Simulation summary

Q: What does BEEF-vdW give for RbInO$_2$ (R$\bar{3}$m) (-1.5% [0001] uniaxial strain)?
A: The mean atomic volume is 16.3 Å^3/atom.

Q: What does r2SCAN give for ScSn (Pnma)?
A: The mean atomic volume is 23.7 Å^3/atom.

Q: What does HSEsol give for Zr$_2$TeO$_6$ (P2$_1$/c)?
A: The mean atomic volume is 12.3 Å^3/atom.

Task: estimate the r2SCAN result for Y$_6$Zn$_2$S (P2$_1$/c).
Answer: mean atomic volume 27.0 Å^3/atom